Simulation summary

We ran DFT (r2SCAN) on a (110)-oriented surface of half-Heusler HfPdSn (outermost layer HfPdSn, subsurface HfPdSn) and found that its outer atoms move out from slab middle (Hf) is -0.12 Å, its outer atoms move out from slab middle (Pd) is -0.10 Å and its outer atoms move out from slab middle (Sn) is 0.20 Å.
When a (113)-oriented surface of CuMg₉O₁₀ [No. 12] (outermost layer CuMg₉O₁₀, subsurface CuMg₉O₁₀) is calculated with DFT (r2SCAN), the outer atoms move out from slab middle (Mg) is 0.00 Å and the outer atoms move out from slab middle (Cu) is 0.16 Å.
We ran DFT (r2SCAN) on a (100)-oriented surface of LaNiSb [No. 216] (outermost layer half a layer of Ni, subsurface LaSb) and found that its outer atoms move out from slab middle (Ni) is -0.85 Å.
When a (001)-oriented surface of AsCa₂O₁₂W₂Y [No. 88] (outermost layer 2 O, subsurface Ca) is calculated with DFT (r2SCAN), the outer atoms move out from slab middle (O) is -0.01 Å.
We ran DFT (r2SCAN) on a (001)-oriented surface of gallium(II) oxide [No. 92] (outermost layer Ga, subsurface O) and found that its outer atoms move out from slab middle (Ga) is -0.86 Å.
When the (001) surface of CuSb6O8(SO4)2 [P-1] (ending in O over O and S) is calculated with r²SCAN+rVV10, the outer atoms move out from slab middle (O) is 0.01 Å.
We ran DFT (r2SCAN) on a (001)-oriented surface of C₅Ti₆ [No. 12] (outermost layer half a layer of C, subsurface 3 Ti) and found that its outer atoms move out from slab middle (C) is -0.24 Å.
We ran DFT (r2SCAN) on a (010)-oriented surface of Al₂Co₃Si₃ [No. 2] (outermost layer Si, subsurface Al) and found that its outer atoms move out from slab middle (Si) is -0.13 Å.
We ran DFT (r2SCAN) on a (100)-oriented surface of CaO₁₁Ti₅ [No. 62] (outermost layer 2 O, subsurface 2 Ti and 3 O) and found that its outer atoms move out from slab middle (O) is 0.06 Å.
We ran r²SCAN+rVV10 on a (001)-oriented surface of thallium lead triiodide [No. 63] (outermost layer half a layer of TlI, subsurface I) and found that its outer atoms move out from slab middle (Tl) is -0.57 Å and its outer atoms move out from slab middle (I) is 0.14 Å.
We ran r²SCAN+rVV10 on a (100)-oriented surface of AsInS [No. 11] (outermost layer S, subsurface In) and found that its outer atoms move out from slab middle (S) is 0.09 Å.
We ran DFT (r2SCAN) on the (131) surface of HfZrO [P21/c] (ending in HfZrO over HfZrO) and found that its outer atoms move out from slab middle (O) is -0.07 Å, its outer atoms move out from slab middle (Zr) is -0.12 Å and its outer atoms move out from slab middle (Hf) is -0.14 Å.
When the (101) surface of C16H20CoN14S2 [P-1] (ending in S over H, half a plane of H4N2, 2 C, C2HN and H) is calculated with r²SCAN+rVV10, the outer atoms move out from slab middle (S) is -1.47 Å.